Simulation summary

According to PET-MAD-S 1.6 (machine-learned potential), monoclinic Pb4SnTe5 (space group C2/m) has a cell volume (20 atoms) of 692.5 Å³.

At the GFN1-xTB (tight binding) level, trigonal As5Ga6Sb (space group P3m1) shows a cell volume of 299.1 Å³ and a number of formula units Z of 1.

According to DFT-r2SCAN, orthorhombic hafnium diarsenide (space group Pnma) has a cell volume of 224.7 Å³ and a number of atoms in the cell of 12.

At the r2SCAN+rVV10 level, MnNi2S6 (space group C2/m) shows a cell volume (Z = 2) of 316.8 Å³ and a volume per atom of 17.60 Å³.

According to DFT-PBE, tetragonal STeZn2 (space group P-4m2) has a cell volume of 98.48 Å³ and a number of formula units Z of 1.

According to DFT-r2SCAN, orthorhombic ordered Rb0.25K0.5Li0.25Ge0.5Si0.5 (space group Pmmn) has a cell volume (16 atoms) of 485.4 Å³.

At the DFT-PBEsol level, Ga7PSb6 (space group I-4m2) shows a cell volume of 761.8 Å³, a number of formula units Z of 2 and a volume per atom of 27.21 Å³.

According to DFT-r2SCAN, triclinic Li4MoO5 (space group P-1) has a cell volume of 175.8 Å³ and a number of atoms in the cell of 20.

At the DFT-r2SCAN level, BaAgZn2 (space group Pmmn) shows a cell volume (Z = 2) of 204.5 Å³.

At the DFT (LDA) level, monoclinic As2CdCuP2Sr4 (space group Pm) shows a cell volume of 264.6 Å³ and a number of atoms in the cell of 10.

At the DFT-PBEsol level, NiAs-type titanium monosulfide shows a cell volume of 57.19 Å³ and a number of atoms in the cell of 4.

According to PBEsol+D3, N (space group P42/mnm) has a cell volume of 77.04 Å³ and a number of atoms in the cell of 4.

At the DFT (LDA) level, cubic Al2IrPt (space group Fm-3m) shows a cell volume of 217.1 Å³ and a number of formula units Z of 4.

According to revTPSS, rhombohedral ordered In0.25Al0.75As0.5Sb0.5 (space group R3m) has a cell volume (hexagonal axes) of 662.1 Å³ and a number of atoms in the cell of 24.

According to DFT-PBEsol, tetragonal AlCo2Rh2Ti2Zn (space group P-4m2) has a cell volume of 102.6 Å³, a number of formula units Z of 1 and a volume per atom of 12.82 Å³.

According to r2SCAN+U, tetragonal CoO6SbSr2 (space group I4/mmm) has a cell volume of 248.0 Å³, a number of formula units Z of 2 and a volume per atom of 12.40 Å³.

According to DFT-PBEsol, hexagonal niobium monoselenide (space group P63/mmc) has a cell volume of 69.02 Å³ and a number of formula units Z of 2.

According to DFT-PBEsol, RaPtBr3Cl3 (space group Cm) has a cell volume of 460.6 Å³, a number of formula units Z of 2 and a volume per atom of 28.79 Å³.

At the DFT-r2SCAN level, hexagonal distrontium iridium tetroxide (space group P-62m) shows a cell volume (21 atoms) of 285.2 Å³.

According to DFT-r2SCAN, monoclinic Co4IrPt4 (space group C2/m) has a cell volume (18 atoms) of 243.2 Å³.

At the DFT-PBEsol level, tetragonal Cd3Mg2SeTe4 (space group I4mm) shows a cell volume of 514.1 Å³, a number of formula units Z of 2 and a volume per atom of 25.71 Å³.

According to MACE-MPA-0 (machine-learned potential), orthorhombic Au5CoIn2 (space group Pmm2) has a cell volume (Z = 1) of 144.2 Å³.

At the DFT-r2SCAN level, MgZn2Se3 (space group P3m1) shows a cell volume of 143.1 Å³ and a number of atoms in the cell of 6.

At the r2SCAN+rVV10 level, monoclinic C6H6CaCl2N2O (space group Pc) shows a cell volume of 467.3 Å³ and a number of atoms in the cell of 36.

According to vdW-DF-cx, trigonal Ge2Te3 (space group P-31m) has a cell volume (10 atoms) of 286.2 Å³.

According to r2SCAN+D3(BJ), SnReS4 (space group P-6m2) has a cell volume (6 atoms) of 121.1 Å³.

According to DFT-r2SCAN, TiTaB6 (space group Cm) has a cell volume (Z = 2) of 133.3 Å³.

According to PET-OMat-S (machine-learned potential), Hf5Fe4Pd (space group P4/mmm) has a cell volume of 159.8 Å³ and a number of atoms in the cell of 10.

According to r2SCAN+rVV10, orthorhombic CNNb2 (space group Amm2) has a cell volume of 283.1 Å³ and a number of atoms in the cell of 24.

According to vdW-DF-C09, Ba6N2BiSb (space group P-6m2) has a cell volume of 320.3 Å³ and a number of atoms in the cell of 10.

According to DFT-r2SCAN, monoclinic Ca7Ge6La4 (space group C2/m) has a cell volume (34 atoms) of 999.9 Å³.

According to rev-vdW-DF2, rhombohedral molybdenum disulfide (space group R-3m) has a cell volume (hexagonal axes, Z = 3) of 157.6 Å³.